Computed values

According to r2SCAN, orthorhombic Zn2Sn (Cmcm) has a Zn 3d projected DOS at the Fermi level (states/eV per Zn atom) of 0.009, a Sn 5s projected DOS at the Fermi level (states/eV per Sn atom) of 0.064 and a Sn 5p projected DOS at the Fermi level (states/eV per Sn atom) of 0.44.

At the r2SCAN level, orthorhombic Y3MnB7 (Cmcm) shows an Y 4d projected DOS at the Fermi level (states/eV per Y atom) of 0.33, a Mn 3d projected DOS at the Fermi level (states/eV per Mn atom) of 0.65 and a B 2p projected DOS at the Fermi level (states/eV per B atom) of 0.067.

At the r2SCAN level, monoclinic BaIr2SnSb (P21/m) shows a Ba 5d projected DOS at the Fermi level (states/eV per Ba atom) of 0.54, an Ir 5d projected DOS at the Fermi level (states/eV per Ir atom) of 0.80, a Sn 5s projected DOS at the Fermi level (states/eV per Sn atom) of 0.048, a Sn 5p projected DOS at the Fermi level (states/eV per Sn atom) of 0.56, a Sb 5s projected DOS at the Fermi level (states/eV per Sb atom) of 0.059 and a Sb 5p projected DOS at the Fermi level (states/eV per Sb atom) of 0.40.

At the r2SCAN level, Pd6AgZn (P4/mmm) shows a Pd 4d projected DOS at the Fermi level (states/eV per Pd atom) of 1.20, an Ag 4d projected DOS at the Fermi level (states/eV per Ag atom) of 0.098 and a Zn 3d projected DOS at the Fermi level (states/eV per Zn atom) of 0.007.

At the r2SCAN level, orthorhombic LaMgNi10 (Pmmm) shows a La 5d projected DOS at the Fermi level (states/eV per La atom) of 0.25, a La 4f projected DOS at the Fermi level (states/eV per La atom) of 0.048 and a Ni 3d projected DOS at the Fermi level (states/eV per Ni atom) of 0.79.

At the r2SCAN level, hexagonal HfMn6GaSn5 (P-6m2) shows a Hf 5d projected DOS at the Fermi level (states/eV per Hf atom) of 0.60, a Mn 3d projected DOS at the Fermi level (states/eV per Mn atom) of 0.79, a Ga 4s projected DOS at the Fermi level (states/eV per Ga atom) of 0.029, a Ga 4p projected DOS at the Fermi level (states/eV per Ga atom) of 0.21, a Sn 5s projected DOS at the Fermi level (states/eV per Sn atom) of 0.029 and a Sn 5p projected DOS at the Fermi level (states/eV per Sn atom) of 0.26.

At the r2SCAN level, Zr2TiPd4As4 (Pm) shows a Zr 4d projected DOS at the Fermi level (states/eV per Zr atom) of 0.22, a Ti 3d projected DOS at the Fermi level (states/eV per Ti atom) of 0.47, a Pd 4d projected DOS at the Fermi level (states/eV per Pd atom) of 0.083, an As 4s projected DOS at the Fermi level (states/eV per As atom) of 0.005 and an As 4p projected DOS at the Fermi level (states/eV per As atom) of 0.077.

According to r2SCAN, orthorhombic W2Rh3B5 (Imm2) has a W 5d projected DOS at the Fermi level (states/eV per W atom) of 0.53, a Rh 4d projected DOS at the Fermi level (states/eV per Rh atom) of 0.59 and a B 2p projected DOS at the Fermi level (states/eV per B atom) of 0.10.

According to r2SCAN, hexagonal LaSc2Cu6 (P6/mmm) has a La 5d projected DOS at the Fermi level (states/eV per La atom) of 1.17, a La 4f projected DOS at the Fermi level (states/eV per La atom) of 0.16, a Sc 3d projected DOS at the Fermi level (states/eV per Sc atom) of 1.10 and a Cu 3d projected DOS at the Fermi level (states/eV per Cu atom) of 0.088.

According to r2SCAN+rVV10, cubic La4AsS3 (Pm-3m) has a La 5d projected DOS at the Fermi level (states/eV per La atom) of 0.66, a La 4f projected DOS at the Fermi level (states/eV per La atom) of 0.15, an As 4s projected DOS at the Fermi level (states/eV per As atom) of 0.002, an As 4p projected DOS at the Fermi level (states/eV per As atom) of 0.099 and a S 3p projected DOS at the Fermi level (states/eV per S atom) of 0.054.

At the r2SCAN level, thiospinel CuZr2S4 shows a Cu 3d projected DOS at the Fermi level (states/eV per Cu atom) of 0.069, a Zr 4d projected DOS at the Fermi level (states/eV per Zr atom) of 1.05 and a S 3p projected DOS at the Fermi level (states/eV per S atom) of 0.096.

At the r2SCAN level, tetragonal Ba2Ti2Fe2As4O (I4/mmm) shows a Ba 5d projected DOS at the Fermi level (states/eV per Ba atom) of 0.12, a Ti 3d projected DOS at the Fermi level (states/eV per Ti atom) of 1.35, a Fe 3d projected DOS at the Fermi level (states/eV per Fe atom) of 0.25, an As 4s projected DOS at the Fermi level (states/eV per As atom) of 0.010, an As 4p projected DOS at the Fermi level (states/eV per As atom) of 0.12 and an O 2p projected DOS at the Fermi level (states/eV per O atom) of 0.063.

According to r2SCAN, orthorhombic Sc6Ni5Zn (Cmmm) has a Sc 3d projected DOS at the Fermi level (states/eV per Sc atom) of 0.55, a Ni 3d projected DOS at the Fermi level (states/eV per Ni atom) of 0.46 and a Zn 3d projected DOS at the Fermi level (states/eV per Zn atom) of 0.012.

According to r2SCAN, hexagonal Ti6CoTe2 (P-62m) has a Ti 3d projected DOS at the Fermi level (states/eV per Ti atom) of 0.97, a Co 3d projected DOS at the Fermi level (states/eV per Co atom) of 0.55, a Te 5s projected DOS at the Fermi level (states/eV per Te atom) of 0.006 and a Te 5p projected DOS at the Fermi level (states/eV per Te atom) of 0.028.

At the r2SCAN level, monoclinic Ag2AuZnGa (P21/m) shows an Ag 4d projected DOS at the Fermi level (states/eV per Ag atom) of 0.046, an Au 5d projected DOS at the Fermi level (states/eV per Au atom) of 0.086, a Zn 3d projected DOS at the Fermi level (states/eV per Zn atom) of 0.005, a Ga 4s projected DOS at the Fermi level (states/eV per Ga atom) of 0.16 and a Ga 4p projected DOS at the Fermi level (states/eV per Ga atom) of 0.33.

At the r2SCAN level, rhombohedral YMnNi2 (R-3m) shows an Y 4d projected DOS at the Fermi level (states/eV per Y atom) of 0.49, a Mn 3d projected DOS at the Fermi level (states/eV per Mn atom) of 0.35 and a Ni 3d projected DOS at the Fermi level (states/eV per Ni atom) of 0.32.

According to r2SCAN, hexagonal Sc3PtZn3Si2 (P-62m) has a Sc 3d projected DOS at the Fermi level (states/eV per Sc atom) of 0.66, a Pt 5d projected DOS at the Fermi level (states/eV per Pt atom) of 0.10, a Zn 3d projected DOS at the Fermi level (states/eV per Zn atom) of 0.012 and a Si 3p projected DOS at the Fermi level (states/eV per Si atom) of 0.16.

At the r2SCAN+rVV10 level, LaHfBi3 (Pbcm) shows a La 5d projected DOS at the Fermi level (states/eV per La atom) of 0.34, a La 4f projected DOS at the Fermi level (states/eV per La atom) of 0.079, a Hf 5d projected DOS at the Fermi level (states/eV per Hf atom) of 0.55, a Bi 6s projected DOS at the Fermi level (states/eV per Bi atom) of 0.020 and a Bi 6p projected DOS at the Fermi level (states/eV per Bi atom) of 0.29.

At the r2SCAN level, tetragonal Mg2PdAg (P4/mmm) shows a Pd 4d projected DOS at the Fermi level (states/eV per Pd atom) of 0.17 and an Ag 4d projected DOS at the Fermi level (states/eV per Ag atom) of 0.030.

According to r2SCAN+rVV10, monoclinic La6Ge2AsS3 (C2/m) has a S 3p projected DOS at the Fermi level (states/eV per S atom) of 0.037.

At the r2SCAN level, tetragonal HfPt2Zn (I4/mmm) shows a Hf 5d projected DOS at the Fermi level (states/eV per Hf atom) of 0.12, a Pt 5d projected DOS at the Fermi level (states/eV per Pt atom) of 0.042 and a Zn 3d projected DOS at the Fermi level (states/eV per Zn atom) of 0.002.

According to r2SCAN+rVV10, monoclinic La4SnAs2Se (P2/m) has a La 5d projected DOS at the Fermi level (states/eV per La atom) of 0.20, a La 4f projected DOS at the Fermi level (states/eV per La atom) of 0.032, a Sn 5s projected DOS at the Fermi level (states/eV per Sn atom) of 0.001, a Sn 5p projected DOS at the Fermi level (states/eV per Sn atom) of 0.41, an As 4s projected DOS at the Fermi level (states/eV per As atom) of 0.001 and an As 4p projected DOS at the Fermi level (states/eV per As atom) of 0.059.

According to r2SCAN, Mg8Pt2Ag (C2/m) has a Pt 5d projected DOS at the Fermi level (states/eV per Pt atom) of 0.11 and an Ag 4d projected DOS at the Fermi level (states/eV per Ag atom) of 0.022.

According to r2SCAN, Ca3Ag2Al9 (Immm) has a Ca 3d projected DOS at the Fermi level (states/eV per Ca atom) of 0.23, an Ag 4d projected DOS at the Fermi level (states/eV per Ag atom) of 0.036 and an Al 3p projected DOS at the Fermi level (states/eV per Al atom) of 0.17.